First-principles data

With derived from the study of a defect (r2SCAN, against HSE06's band edges), and from the study of self-trapping (r2SCAN, with the carrier's self-interaction removed), we obtain for the hydrogen interstitial in phenakite-type Li2MoO4 a ΔE for replacing h⁺ with H⁺ of -1.61 eV.

Calculations on intermetallic Er6Zn23 [Fm-3m] with r2SCAN yield a real part of the dielectric constant at a wavelength of 633 nm of -4.9 and an imaginary part of the dielectric function at 633 nm of 25.

With HSE06 + spin-orbit coupling, we obtain for SrCaZnAsP [Cmc2_1] an undoped conductivity σ divided by scattering time τ at 900 K of 0.00091 ×10¹⁸ per Ω m s.

Calculations on D019 Ni3Sn (-0.8% biaxial strain in the (10-10) plane) with vdW-DF-cx yield an average DOS within approximately ±0.2 eV of the Fermi level of 0.573 states/eV per atom.

With r2SCAN, we obtain for the lanthanum vanadium nitride La3V2N6 [I4/mmm] an avg. Bader charge (La) of 1.89 e, an avg. Bader charge (V) of 1.85 e and an avg. Bader charge (N) of -1.56 e.

Calculations on CsAlW2O8 [Cmcm] with r2SCAN yield a volume per atom of 15 A^3/atom.

Calculations on the vanadium gallium carbide V2GaC [P6_3/mmc] with r2SCAN yield an unscreened plasma energy ħω_pl of 4.0 eV, a Fermi-surface rms of the electron group velocity of 0.35 ×10⁶ m/s, a logarithmic moment ω_ln of the Eliashberg function of 31 meV, a root-mean-square phonon energy ħω_2 weighted by electron–phonon coupling of 41 meV, an EPC constant λ × second moment of the phonon energy ⟨ω²⟩ of 540 meV² and a phonon energy at which the cumulative electron-phonon coupling λ(ω) reaches half its total of 32 meV.

Calculations on ordered Zr0.25Ti0.75Ir [P4/mmm] with r2SCAN yield an electronic density of states N(E_F) with SO coupling of 0.51 per eV per atom and an E_coh with spin-orbit coupling of 6.56 eV per atom.

Calculations on intermetallic Ta2NbW3Mo6(0 1 1) surface [Immm] (terminated by a half layer of Nb, with Mo beneath) with r2SCAN yield an E_vac − E_F of 3.8 eV.

With r2SCAN, we obtain for intermetallic Ni4IrCu [C2/m] a shortest Ni–Cu bond length of 2.51 Å, a smallest nickel–nickel separation d_min of 2.51 Å and a shortest Ni–Ir bond length of 2.52 Å.

With r2SCAN, we obtain for intermetallic MgSn5 [C2/m] an imaginary part of the interband dielectric function at 0.5 eV of 177, an imaginary part of the interband dielectric function at 0.75 eV of 125, an imaginary part of the interband dielectric function at 1 eV of 86, an imaginary part of the interband dielectric function at 1.25 eV of 59, an imaginary part of the interband dielectric function at 1.5 eV of 39 and an imaginary part of the interband dielectric function at 2 eV of 22.

Calculations on a (1 1 1) slab of nickel gallium germanide NiGaGe [F-43m] (Ga-terminated, with Ni beneath) with r2SCAN yield an E_vac − E_F of 4.6 eV.

Calculations on the niobium diselenide (0001) [P6_3/mmc]/zinc metavanadate (201) [C2/m] interface with r2SCAN+rVV10 yield a shortest distance across the interface of 2.95 Å and an interfacial dipole shift of -0.405 eV.

With r2SCAN+U, we obtain for CuAsO4 [C2/c] a volume per atom of 13 A^3/atom.

With r2SCAN, we obtain for a (0 1 0) slab of zirconium niobium carbide ZrNb5C5 [C2/m] a molecular NH3 adsorption energy (DFT, r2SCAN) of -0.97 eV.

With r2SCAN, we obtain for NaNd(SO4)2 [P-1] a vibrational free energy at 50 K of 89 meV atom⁻¹, a vibrational free energy at 100 K of 87 meV atom⁻¹, a vibrational free energy at 200 K of 77 meV atom⁻¹, a vibrational free energy at 298 K of 60 meV atom⁻¹, a vibrational free energy at 600 K of -22 meV atom⁻¹ and a vibrational free energy at 1000 K of -183 meV atom⁻¹.

With SCAN+rVV10, we obtain for intermetallic La3Mg4Lu [P4/mmm] (+2.25% biaxial strain in the (001) plane) a calculated VBM–CBM gap of 0.0 eV.

Calculations on the barium calcium tantalum oxide Ba2CaTaO6 [C2/m] with PBEsol (remark: without LO-TO splitting) yield a highest optical phonon frequency at Γ of 755 cm^-1.

With r2SCAN, we obtain for intermetallic Mg3VIr4 [P4/mmm] a plasma frequency ω_p of 4.81 eV, an rms Fermi velocity ⟨v_F²⟩^(1/2) of 6.92 ×10⁵ m/s, a λ × ρ_0 of 16.0 ×10⁻¹⁶ Ω m², a minimum plasma energy ħω_p of 4.49 eV, a maximum Drude plasma frequency of 5.41 eV and a best-axis ρλ of 12.1 ×10⁻¹⁶ Ω m².

Calculations on amorphous Ge44S23Te22Se11 with r2SCAN+rVV10 (remark: a learned potential made the glass; this method failed its lab check; its conductivities tend to be low) yield a thermal conductivity at 100 K from Allen-Feldman theory of 0.157 W/m-K, a thermal conductivity at 150 K from Allen-Feldman theory of 0.167 W/m-K, a thermal conductivity at 200 K from Allen-Feldman theory of 0.172 W/m-K, a thermal conductivity at 250 K from Allen-Feldman theory of 0.174 W/m-K, a thermal conductivity at 400 K from Allen-Feldman theory of 0.177 W/m-K and a thermal conductivity at 500 K from Allen-Feldman theory of 0.177 W/m-K.

With r2SCAN, we obtain for Mg5Pd2AuIn2 [P4/mbm] a real part of the dielectric constant at a wavelength of 633 nm of -23 and an imaginary part of the dielectric function at 633 nm of 12.

Calculations on intermetallic Ca2Ag5Zn [Cmcm] with r2SCAN yield a mean Bader basin volume V_Bader of Ca of 15.0 Å3, a mean Bader basin volume V_Bader of Ag of 24.1 Å3 and a mean Bader basin volume V_Bader of Zn of 25.2 Å3.

Calculations on the mercury gallium chloride HgGaCl3 [P2_1] with r2SCAN+rVV10 yield an E_f of -1.1 eV per atom.

With r2SCAN+U, we obtain for the chromium vanadium molybdenum oxide CrVMoO7 [P-1] a K/G of 2.85, a longitudinal speed of sound of 5.86 km s⁻¹, a transverse wave speed c_T of 2.87 km s⁻¹, an average acoustic velocity of 3.22 km s⁻¹, a T_D of 398 K and a glass limit of κ_lat of 1.1 W/m-K.